Calculations on Hf1 N1 [P6$_3$/mmc, no. 194] with DFT-r2SCAN yield a frequency of the lowest Γ-point optical mode (negative values denote imaginary frequencies) of 130.6 1/cm, an average linear thermal expansion coefficient at 300 K of 6.007 ppm/°C, a CTE perpendicular to c at 300 K of 5.492 ppm/°C, a CTE ∥ c at 300 K of 7.036 ppm/°C, a Grüneisen parameter at 300 K of 1.823 and a constant-pressure heat capacity (Cp) at 300 K of 39.44 J/(mol K). Experiment gives Hf1 N1 (Fm-3m) a linear thermal expansion coefficient of 6.9 10⁻⁶/K (293 to 1373 K, porosity 3.1%) and a heat capacity of 39.4 J/(mol K) (298.15 K). Experiment gives Hf1 N1 (cubic B1, Fm-3m) a linear thermal expansion coefficient of 6.9 10⁻⁶/K (273 to 1273 K).
Calculations on In5 Ir1 Sc1 [P4/mmm, no. 123] with DFT-r2SCAN yield an energy above the ground-state hull of 0.0 meV atom⁻¹, a cohesive energy per atom of 3.70 eV per atom, a DOS at the Fermi level of 0.32 per eV per atom, a Sommerfeld constant without mass enhancement of 5.32 mJ/(mol K²), a density of 8.78 g/cm³ and a ΔH$_f$ (incl. SOC) of -0.391 eV per atom.
With DFT-r2SCAN, we obtain for Cu1 Ir8 [I4/mmm, no. 139] an energy above the ground-state hull of 78 meV atom⁻¹, a cohesive energy per atom of 6.69 eV per atom, a DOS at the Fermi level of 0.98 per eV per atom, a Sommerfeld constant without mass enhancement of 20.79 mJ/(mol K²), a density of 21.07 g/cm³ and a ΔH$_f$ (incl. SOC) of 0.067 eV per atom.
With DFT-r2SCAN, we obtain for Ca1 Pd1 Pt1 Sr1 [Amm2, no. 38] an energy above the ground-state hull of 43 meV atom⁻¹, a cohesive energy per atom of 4.18 eV per atom, a DOS at the Fermi level of 0.19 per eV per atom, a Sommerfeld constant without mass enhancement of 1.84 mJ/(mol K²), a density of 7.18 g/cm³ and a ΔH$_f$ (incl. SOC) of -0.732 eV per atom.